Computed values

rubidium lithium copper fluoride (Rb2LiCu3F12) (R-3m) was studied in r2SCAN, where its ΔE to next VB (same spin) equals 0.01 eV.